Calculated properties

Formula  Symmetry  Theory  Remark  K/μ  vl [km s⁻¹]  Transverse acoustic velocity [km s⁻¹]  Debye velocity [km s⁻¹]  Debye temperature θD [K]  κph,min [W/m-K]
Nd2(HPO3)3·H2O  P21/c, no. 14  r²SCAN  -  1.94  4.96  2.74  3.06  399  1.1
Ba3SrFe2O9  P-3m1, no. 164  r2SCAN+U  -  1.58  5.48  3.21  3.56  440  1.1
CaLaON  R3m, no. 160  r²SCAN  -  1.83  6.04  3.39  3.77  441  1.1
sodium strontium orthoborate (NaSrBO3)  P21/c, no. 14  r²SCAN  -  1.99  5.89  3.23  3.60  467  1.3
maleevite (BaSi2B2O8)  -  r²SCAN  -  1.28  6.43  3.98  4.39  576  1.6
MgNb2Co2  P4/mbm, no. 127  r²SCAN  metallic, and in good metals electrons carry most of the heat  2.10  5.78  3.12  3.48  419  1.1
Sc3Hf2TaN6  C2/m, no. 12  r²SCAN  metallic, and in good metals electrons carry most of the heat  1.40  7.31  4.42  4.88  649  1.8
Sc4Ag3Au2  P-3m1, no. 164  r²SCAN  metallic, and in good metals electrons carry most of the heat  4.62  3.76  1.54  1.74  193  0.53